CaY2Se4 [Fd-3m]; r2SCAN+rVV10; D_calc 4.17 g/cm³; E_hull (compound itself excluded from the hull) 69 meV per atom; atomization energy per atom 5.27 eV per atom; vs experiment: CaY2Se4 (Yb3Se4 type): density = 4.47 g/cm³ (X-ray)